Calculated properties

LaIrZn (space group Pnma)
functional: r²SCAN
unit-cell volume (12 atoms): 248.3 Å³

ScGaAl₂O₆ (space group R3)
functional: GGA-PBE
unit-cell volume (hexagonal axes, Z = 3): 293.9 Å³

Cs2MnAuS4 (space group Amm2)
functional: r2SCAN+rVV10
unit-cell volume: 585.4 Å³
number of atoms in the cell: 16
volume per atom: 36.59 Å³

HfTiNS (space group R3m)
functional: HSE
unit-cell volume (hexagonal axes, Z = 3): 157.3 Å³
volume per atom: 13.11 Å³

PdAg₂I₆ (space group P3̄1m)
functional: PET-MAD-S 1.6 (machine-learned potential)
unit-cell volume: 287.5 Å³
number of atoms in the cell: 9

LiSn2As2 (space group R-3m)
functional: optB88-vdW
unit-cell volume (hexagonal axes): 361.8 Å³
number of formula units Z: 3

La₂MoO₆ (space group I4₁/acd)
functional: r2SCAN+U
unit-cell volume: 1081 Å³
number of formula units Z: 8

zinc-blende aluminum arsenide
functional: GGA-PBEsol
unit-cell volume: 183.7 Å³
number of formula units Z: 4

Hf5Al2N3 (space group R-3m)
functional: r²SCAN
unit-cell volume (hexagonal axes): 444.0 Å³
number of formula units Z: 3

TaNbN2 (space group Imm2)
functional: MACE-MPA-0+D3(BJ) (machine-learned potential)
unit-cell volume (8 atoms): 85.87 Å³

Fe₄Co₂PdNi (space group Amm2)
functional: r²SCAN
remark: doubtful: it relaxed to a cell whose proportions differ from the given one's by over 8%
unit-cell volume (16 atoms): 194.1 Å³
volume per atom: 12.13 Å³

SrYbI₂F₂ (space group P4mm)
functional: r2SCAN+rVV10
unit-cell volume (6 atoms): 150.9 Å³

In₃Sn₄O₁₂ (space group R3)
functional: r²SCAN
unit-cell volume (hexagonal axes): 702.2 Å³
number of atoms in the cell: 57

Y₂MgB₆ (space group R3̄m)
functional: GGA-PBEsol
unit-cell volume (hexagonal axes): 300.7 Å³
number of atoms in the cell: 27
volume per atom: 11.14 Å³

Ti₇Si₃N₉ (space group P3m1)
functional: r²SCAN
unit-cell volume (19 atoms): 197.8 Å³

Mg₃OSe₂ (space group Immm)
functional: TPSS
unit-cell volume (Z = 2): 202.6 Å³
volume per atom: 16.88 Å³